Calculated properties

1. rhombohedral Br6MgTi (R-3, no. 148): DFT (PBEsol) (remark: without LO-TO splitting) top zone-centre optical mode 264 cm^-1
2. cubic F6RaRb (Pm-3, no. 200), uniaxial ε_[001] = +2%, ε⊥ = 0: PET-MAD-S 1.6 (machine-learned potential) (remark: without LO-TO splitting) top zone-centre optical mode 259 cm^-1
3. In5Ga2Sb3As4 (R3m): r2SCAN meta-GGA (remark: without LO-TO splitting) top zone-centre optical mode 246 cm^-1
4. trigonal GaN6Sc3Y2 (P3m1, no. 156): DFT (PBEsol) (remark: without LO-TO splitting) top zone-centre optical mode 757 cm^-1
5. monoclinic PtS2SnTe2 (P2/m, no. 10): optB88-vdW (remark: without LO-TO splitting) top zone-centre optical mode 290 cm^-1
6. trigonal Cd4SSn2Te5 (P3m1, no. 156): r2SCAN meta-GGA (remark: without LO-TO splitting) top zone-centre optical mode 184 cm^-1
7. orthorhombic AsSc3Se2 (Immm, no. 71): r2SCAN meta-GGA (remark: without LO-TO splitting) top zone-centre optical mode 265 cm^-1
8. triclinic In2O3S3Si2 (P1, no. 1): PET-MAD-S 1.6 (machine-learned potential) (remark: without LO-TO splitting) top zone-centre optical mode 842 cm^-1